r2SCAN+rVV10 gives CuScSrTe3 (Cmcm) a cell volume (24 atoms) of 660.0 Å³.

PET-MAD-S 1.6+D3(BJ) (machine-learned potential) predicts that ordered Mg0.25Zn0.75Se0.25Te0.75 (R3m) has a cell volume V (hexagonal axes, 24 atoms) of 661.1 Å³.

r2SCAN meta-GGA gives SbSiTe3 (R-3) a unit cell volume (hexagonal axes) of 1025 Å³ and a number of formula units Z of 6.

r2SCAN meta-GGA predicts that Ca5O13V3 (P63/m) has a unit cell volume (Z = 2) of 580.0 Å³.

HSE06 hybrid DFT gives AuCuMgSn (F-43m) a unit cell volume of 286.9 Å³, a number of formula units Z of 4 and a volume per atom of 17.93 Å³.

rMS-RPBEl gives MoSi8TaW2 (Pmmm) a cell volume of 164.5 Å³ and a number of atoms in the cell of 12.

r2SCAN meta-GGA predicts that Co2Sn (Cmcm) has a conventional cell volume of 172.6 Å³ and a number of formula units Z of 4.

r2SCANh predicts that KLa2NiO5 (P21/c) has a conventional cell volume of 267.3 Å³, a number of atoms in the cell of 18 and a volume per atom of 14.85 Å³.

r2SCAN meta-GGA predicts that BaCaHSb (P63mc) has a unit cell volume of 263.4 Å³ and a number of formula units Z of 2.

DFT (PBEsol) gives ordered HgAl0.5In3.5Sb4Te (Pm) a volume of the conventional unit cell of 683.5 Å³ and a number of atoms in the cell of 20.

r2SCAN meta-GGA gives CMo2PrSi2 (P4/mmm) a cell volume (6 atoms) of 97.17 Å³.

r2SCAN meta-GGA predicts that AgPO3 (P21/c) has a unit-cell volume of 300.6 Å³, a number of atoms in the cell of 20 and a volume per atom of 15.03 Å³.